Formula	Space group	Method	Direct absorption edge (α = 1 μm⁻¹) [eV]	Computed E_onset − E_g [eV]	Direct absorption edge (α = 10 μm⁻¹) [eV]	Direct optical absorption coefficient α at λ = 589 nm [per μm]	Ideal solar cell efficiency for a 0.5 μm thick absorber with direct absorption only [%]
Ca2BN2Cl	Pnma	r2SCAN shifted to the HSE06 gap	5.13	0.57	5.21	0.00	0.0
PuBrF2	Cmcm	r2SCAN shifted to the HSE06 gap	3.46	0.11	3.47	0.00	1.4
Na3Cr3GeO8	R-3m	r2SCAN+U shifted to the HSE06 gap	5.17	0.43	5.66	0.00	0.0
CaPdNpO6	P-31c	r2SCAN shifted to the HSE06 gap	3.37	0.31	3.67	0.00	2.2
NpO2Cl	P21/m	r2SCAN+rVV10 shifted to the HSE06 gap	3.06	0.17	3.25	0.00	3.8
NASICON Na4Zr2Si3O12	-	r2SCAN shifted to the HSE06 gap	6.60	0.49	6.86	0.00	0.0
C14H15NO3S	P21	r2SCAN+rVV10 shifted to the HSE06 gap	4.05	0.10	4.17	0.00	0.0
KNa4Br5	C2/m	r2SCAN+rVV10 shifted to the HSE06 gap	5.47	0.01	6.21	0.00	0.0
C13H10N2O6S	P-1	r2SCAN+rVV10 shifted to the HSE06 gap	2.85	0.02	4.02	0.00	5.1
Rb3Tl3CdF8	R-3m	r2SCAN shifted to the HSE06 gap	5.14	0.18	5.22	0.00	0.0
RaHCl	P4/nmm	r2SCAN+rVV10 shifted to the HSE06 gap	5.19	0.57	5.84	0.00	0.0
C10H14Cl2N4OZn	P-1	r2SCAN+rVV10 shifted to the HSE06 gap	4.76	0.00	4.78	0.00	0.0
Cd(PF6)Cl	P1	r2SCAN+rVV10 shifted to the HSE06 gap	5.25	0.23	6.24	0.00	0.0
Cs2Pb3Br8	C2/m	r2SCAN+rVV10 shifted to the HSE06 gap	4.24	0.32	4.57	0.00	0.0
NaVO(PO4)	P21/c	r2SCAN+U shifted to the HSE06 gap	3.22	0.24	4.87	0.00	2.4
BaTa2V2O11	R-3m	r2SCAN shifted to the HSE06 gap	4.51	0.40	4.83	0.00	0.0